## Cr3 Cu2 Mn1 Se8 [R-3m]
r2SCAN meta-GGA results
unit-cell volume (hexagonal axes): 840.4 Å³
number of formula units Z: 3

## Ni1 P2 Y1 [I-4m2]
SOGGA11 results
unit-cell volume (Z = 2): 138.7 Å³